DFT results

LaLi3Al2 (P6/mmm) was studied in PET-MAD-S 1.6 (machine-learned potential) (remark: doubtful: the cell is unstable against strain in DFT), where its c11 equals 35.01 GPa, its c12 equals 70.52 GPa, its c13 equals 13.98 GPa, its c33 equals 84.40 GPa and its c44 equals 27.41 GPa.
SrGeBr6 (R-3m) was studied in PET-MAD-S 1.6 (machine-learned potential), where its c11 equals 8.57 GPa, its c12 equals 3.73 GPa, its c13 equals 9.08 GPa, its c33 equals 53.33 GPa and its c44 equals 6.08 GPa.
Within DFT (PBEsol), MnRhZn2 (P4/mmm) is found to have a c11 of 198.2 GPa, a c12 of 130.9 GPa, a c13 of 136.8 GPa, a c33 of 169.2 GPa, a c44 of 99.67 GPa and a maximum phonon frequency at Γ (simulation cell) of 253.8 cm-1.
Within DFT-LDA, ZnGeTe (P3m1) (on the lattice of HgGeTe) is found to have a c11 of 33.55 GPa, a c12 of -4.40 GPa, a c13 of -4.20 GPa, a c33 of 17.20 GPa and a c44 of -20.22 GPa.
Within B3LYP, Eu (Im-3m) (remark: in the listed cell's axes, as a mean over any domains of the calculated Cmme structure) is found to have a c11 of 16.5 GPa, a c12 of 9.83 GPa, a c13 of 9.83 GPa, a c33 of 16.5 GPa, a c44 of 15.3 GPa and a c66 of 15.3 GPa.
CS2 (P42/mnm) (at 0.5 GPa) was studied in rVV10, where its c11 equals 11.23 GPa, its c12 equals 11.02 GPa, its c13 equals 9.31 GPa, its c33 equals 15.81 GPa and its c44 equals 4.29 GPa.
UCr2 (Fd-3m) was studied in PET-OMat-S (machine-learned potential) (remark: doubtful: the cell is unstable against strain in DFT), where its c11 equals 138.3 GPa, its c12 equals 168.8 GPa and its c44 equals -56.85 GPa.
Within CHGNet 0.3.0 (machine-learned potential), Cu2NiO2 (P-3m1) (remark: doubtful: it relaxed to a cell whose proportions differ from the given one's by over 8%) is found to have a c11 of 169.6 GPa, a c12 of 114.5 GPa, a c13 of 127.3 GPa, a c33 of 189.0 GPa and a c44 of -149.2 GPa.